compound & symmetry & functional & unit-cell volume (hexagonal axes, 24 atoms) [Å³] & volume per atom [Å³] \\
\hline
rhombohedral Hg₃BeTeS₃ & R3m & DFT-r2SCAN & 594.9 & 24.79 \\